Simulation summary

According to DFT (r2SCAN), Ba₄RuIr₂O₁₀ (Cmc2₁, orthorhombic) has a shortest Ru–O bond length of 1.90 Å, a shortest Ir–O bond length of 1.97 Å and a shortest Ba–O bond length of 2.55 Å.